Simulation summary

With HSE, we obtain for InB3As2Sb2 (C2, No. 5) a unit-cell volume (16 atoms) of 302.7 Å³. With r²SCAN, we obtain for TiVN2 (R-3m) a unit-cell volume (hexagonal axes) of 218.0 Å³, a number of atoms in the cell of 24 and a volume per atom of 9.084 Å³. Calculations on NiAsSe (Pmn21, No. 31) with r²SCAN yield a unit-cell volume (6 atoms) of 102.7 Å³. With PET-OMat-S (machine-learned potential), we obtain for CoHoGe2 (Cmcm, No. 63) a unit-cell volume (Z = 4) of 282.9 Å³. Calculations on marcasite-type FeSe2 (Pnnm) with GGA-PBEsol yield a unit-cell volume of 95.22 Å³ and a number of atoms in the cell of 6. With HSE, we obtain for GaAlZn3CdNa2Se8 (P1, No. 1) a unit-cell volume of 412.6 Å³ and a number of formula units Z of 1. With r²SCAN, we obtain for Sn3MgY (Pbcm, No. 57) a unit-cell volume (20 atoms) of 508.4 Å³ and a volume per atom of 25.42 Å³. With r²SCAN+U, we obtain for NiNaO2 (Imma, No. 74) a unit-cell volume (32 atoms) of 310.4 Å³ and a volume per atom of 9.700 Å³. Calculations on Cs3AsO4 (Cm, No. 8) with r²SCAN yield a unit-cell volume (Z = 2) of 384.3 Å³. With PBEsol+D4, we obtain for BrCl (Cmcm, No. 63) (remark: doubtful: it relaxed to a cell whose proportions differ from the given one's by over 8%) a unit-cell volume (Z = 4) of 219.2 Å³. With PET-OMat-S (machine-learned potential), we obtain for InBN2 (P3m1, No. 156) a unit-cell volume (4 atoms) of 43.03 Å³. Calculations on Li7NiSn3 (R3m) with r²SCAN yield a unit-cell volume (hexagonal axes) of 543.8 Å³ and a number of formula units Z of 3. Calculations on Zn3MgO4 (Cm, No. 8) with CHGNet 0.3.0+D3(BJ) (machine-learned potential) yield a unit-cell volume of 192.8 Å³, a number of atoms in the cell of 16 and a volume per atom of 12.05 Å³. With PBE+D3(BJ), we obtain for SnTiSe4 (P2/m, No. 10) a unit-cell volume (6 atoms) of 139.6 Å³ and a volume per atom of 23.27 Å³. With MEAM (force field), we obtain for CoPd (P-6m2) a unit-cell volume of 26.32 Å³ and a number of atoms in the cell of 2. With r²SCAN+rVV10, we obtain for CuNdOTe (P4/nmm, No. 129) a unit-cell volume (8 atoms) of 156.2 Å³. Calculations on BeThGe (P63/mmc, No. 194) with r²SCAN+rVV10 yield a unit-cell volume of 116.5 Å³ and a number of formula units Z of 2. Calculations on PbI2 (Cmce) with GGA-PBE yield a unit-cell volume (12 atoms) of 607.3 Å³ and a volume per atom of 50.61 Å³. With PBE0, we obtain for ZnLuF5 (C2/c, No. 15) a unit-cell volume (28 atoms) of 537.0 Å³ and a volume per atom of 19.18 Å³. Calculations on WO3 (P-421m, No. 113) with r²SCAN yield a unit-cell volume of 224.3 Å³ and a number of formula units Z of 4. Calculations on SnZrS2Se2 (P2/m, No. 10) with PBE+D3(BJ) yield a unit-cell volume (Z = 1) of 141.2 Å³ and a volume per atom of 23.54 Å³. Calculations on Ta2NiBa3O9 (P-3m1, No. 164) with r²SCAN+U yield a unit-cell volume of 204.0 Å³, a number of formula units Z of 1 and a volume per atom of 13.60 Å³. Calculations on AgRb2Sb (Cmcm, No. 63) with rev-vdW-DF2 yield a unit-cell volume of 594.5 Å³, a number of atoms in the cell of 16 and a volume per atom of 37.16 Å³. With MACE-MPA-0 (machine-learned potential), we obtain for NiVSrAs2 (I-4m2, No. 119) a unit-cell volume of 199.7 Å³, a number of atoms in the cell of 10 and a volume per atom of 19.97 Å³.